DFT results

Formula  Symmetry  Functional  net magnetic moment μ [μB/atom]
Y3ZrO  Pm-3m  r2SCAN  0.00